crystal, space group, system, functional, result
Cu2 F2 S1 Sr2 Te1, No. 99, -, r²SCAN shifted to the HSE06 gap, calculated onset above band gap 0.11 eV; onset of direct absorption at 10 per μm 3.64 eV; direct absorption at 589 nm 0.00 per μm; efficiency of an ideal solar cell 0.5 μm thick by direct absorption 13.4 %
Ge2 Ir2 U1, No. 129, -, r2SCAN, permittivity at 633 nm (ε1) 0.83; permittivity at 633 nm (ε2) 18
HgCrO4, P21/c, -, HSE06, calculated least direct gap 3.00 eV; calculated band gap with spin-orbit coupling 2.94 eV; calculated least direct gap with spin-orbit coupling 2.94 eV
Cd1 F5 Rh1, No. 15, -, r2SCAN, hole mass (along c) 1.9 m_e; hole mass (normal to the bc plane) 24 m_e
Mn1 Ru1 V6, No. 38, -, r2SCAN, Curie Weiss temperature -881 K
K2CoAgH6, P-3m1, -, r2SCAN, calculated band gap 2.12 eV
ordered PtTa₀.₇₅Nb₀.₂₅, No. 139, in the unit cell of Pt₄NbV₃, PBEsol, lowest optical phonon at the zone centre (negative if imaginary) 99.82 cm⁻¹
silicon, -, "Ir_Si, under the most favorable growth conditions for the defect", r²SCAN with HSE06 band edges, formation energy with Fermi level at valence band top (charge +1) 1.63 eV; formation energy with Fermi level at valence band top (charge 0) 2.17 eV; formation energy with Fermi level at valence band top (charge -1) 3.12 eV; formation energy with Fermi level at valence band top (charge -2) 4.58 eV